DFT results

UAm3O7 (#63) by r2SCAN+U => other spins edge below the valence band top 2.68 eV, other spins edge above the conduction band bottom 1.15 eV
Sn7Ge5Si2 (Cm) by AM05 => density of states within about 0.4 eV of the Fermi level 0.068 states/eV per atom
Sr2Pt2In (#15) by r²SCAN => interband ε2 (3 eV) 7.4, interband ε2 (5 eV) 5.5
MnO4 (#10), ↑↓↑↓ spin stacking of (001) planes by LDA (remark: doubtful: it includes the strain energy of another functional's geometry) => energy relative to the ferromagnetic start -89.44 meV per Mn atom
Ra3MnTa2O9 (#164) by r2SCAN+U shifted to the HSE06 gap => onset of direct absorption at 1 per μm 4.28 eV, calculated onset above band gap 0.33 eV, onset of direct absorption at 10 per μm 5.38 eV, direct absorption at 589 nm 0.00 per μm, efficiency of an ideal solar cell 0.5 μm thick by direct absorption 0.0 %
MgAu2Al (P4/mmm) by r²SCAN => density of states within about 0.2 eV of the Fermi level 0.245 states/eV per atom, mean Fermi velocity 12.90 10⁵ m/s
LiZrRhGe (#216) by HSE06 => calculated smallest direct gap 2.625 eV
ScHfPdAu (#216) by r²SCAN => density 11.7 g/cm³
In4SeS2 (#166) by LDA (remark: doubtful) => density of states within about 0.2 eV of the Fermi level 0.394 states/eV per atom
Al3N2As (#119), +0.75% isotropic strain within the (001) plane by PET-OMAD-S (machine-learned potential) => volume 13.8 Å³/atom
CaY2HfO6 (#146) by r²SCAN => field gradient Vzz (Ca) 2.18 ×10²¹ V/m², field gradient's asymmetry (Ca) 0.00, quadrupole coupling size (Ca) 2.15 MHz, highest NQR line (Ca) 0.460 MHz, field gradient Vzz (Hf) 7.81 ×10²¹ V/m², field gradient's asymmetry (Hf) 0.00
Rb2Gd4Cu4S9 (#12) by r²SCAN => gap slope with pressure -26.2 meV/GPa, calculated gap slope with log volume 1.51 eV, calculated least direct gap slope with log volume 0.33 eV, log moment slope with log volume 0.01, hydrostatic bulk modulus 57.6 GPa